Computed values

PBEsol+DMFT gives trigonal FRuSe (P3m1) (using the RuSF cell parameters) a Sommerfeld parameter γ of 16.320 mJ/(mol K²).
r²SCAN gives orthorhombic manganese tetraboride (MnB4) (Pnnm) a constant-volume heat capacity at 50 K of 1.0 J/(mol K), a constant-volume heat capacity at 100 K of 10.0 J/(mol K), a constant-volume heat capacity at 200 K of 41.5 J/(mol K), a constant-volume heat capacity at 298 K of 69.0 J/(mol K), a constant-volume heat capacity at 600 K of 105.0 J/(mol K) and a constant-volume heat capacity at 1000 K of 117.0 J/(mol K).